Simulation summary

We ran OFR2 on VCuAl [P4/nmm] and found that its unit cell volume is 78.53 Å³ and its number of formula units Z is 2.

We ran DFT-PBEsol on PdNiGeSi [Pm] and found that its unit cell volume is 221.6 Å³ and its number of atoms in the cell is 16.

When VAuGa [P-62m] is calculated with DFT-HSE06 (remark: not the ground state), the unit cell volume (Z = 3) is 151.1 Å³.

When Ni6ZnCdO14 [R3] is calculated with DFT-HSE06, the unit cell volume (hexagonal axes, 66 atoms) is 710.2 Å³ and the volume per atom is 10.76 Å³.

We ran MACE-MPA-0+D3(BJ) (machine-learned potential) on In2PAs [Pmc2_1] and found that its unit cell volume is 217.7 Å³ and its number of formula units Z is 2.

We ran DFT-r2SCAN on Ag4Cd3Zn [P4/mmm] and found that its unit cell volume (8 atoms) is 143.2 Å³.

We ran DFT-r2SCAN on Ca4Ir6O19 [I23] and found that its unit cell volume (Z = 2) is 747.0 Å³.

We ran DFT-PBEsol on SrCaMo2O8 [I-4] and found that its unit cell volume is 325.6 Å³, its number of formula units Z is 2 and its volume per atom is 13.57 Å³.

We ran DFT-PBE on Mg2Zn [I4/mmm] and found that its unit cell volume (Z = 2) is 117.9 Å³ and its volume per atom is 19.64 Å³.

When NaNiSe2 [C2/c] is calculated with DFT-PBEsol, the unit cell volume is 330.5 Å³ and the number of formula units Z is 4.

We ran r2SCAN+rVV10 on Fr2KDyCl6 [Fm-3m] and found that its unit cell volume is 1368 Å³ and its number of atoms in the cell is 40.

We ran DFT-r2SCAN on ZrTiSi [P-62m] and found that its unit cell volume is 158.4 Å³, its number of formula units Z is 3 and its volume per atom is 17.60 Å³.

We ran DFT-r2SCAN on Cu4TiSe4 [P-43m] and found that its unit cell volume is 176.9 Å³, its number of atoms in the cell is 9 and its volume per atom is 19.66 Å³.

When AuBiTe4 [P2/m] is calculated with SevenNet-l3i5 (machine-learned potential), the unit cell volume (Z = 1) is 198.4 Å³.

We ran HSE06+D3 on PtRuP8F24 [C2] and found that its unit cell volume is 1132 Å³, its number of atoms in the cell is 68 and its volume per atom is 16.65 Å³.

We ran DFT-r2SCAN on NiPtAs [P4/nmm] and found that its unit cell volume is 85.32 Å³ and its number of formula units Z is 2.

We ran PET-OMat-S (machine-learned potential) on KPt2Se3 [R-3m] and found that its unit cell volume (hexagonal axes, Z = 6) is 968.7 Å³ and its volume per atom is 26.91 Å³.

We ran DFT-r2SCAN on Cu2Au [Pnma] and found that its unit cell volume (Z = 4) is 163.0 Å³ and its volume per atom is 13.58 Å³.

When Sc2As [P4/nmm] is calculated with DFT-PBEsol, the unit cell volume (Z = 2) is 115.7 Å³.

We ran MACE-MPA-0 (machine-learned potential) on La2Ru2GeSi [P4mm] and found that its unit cell volume is 131.8 Å³ and its number of atoms in the cell is 6.

We ran DFT-HSE06 on KAg2SbSe4 [I-42m] and found that its unit cell volume is 475.0 Å³ and its number of formula units Z is 2.

We ran DFT-HSE06 on Sr3SnS [Pm-3m] and found that its unit cell volume (Z = 1) is 179.6 Å³ and its volume per atom is 35.92 Å³.

When Pb3Si2C3 [Fmm2] is calculated with BEEF-vdW, the unit cell volume (32 atoms) is 662.0 Å³ and the volume per atom is 20.69 Å³.

When Cs2Co2O5 [R3m] is calculated with r2SCAN+U, the unit cell volume (hexagonal axes) is 575.9 Å³ and the number of atoms in the cell is 27.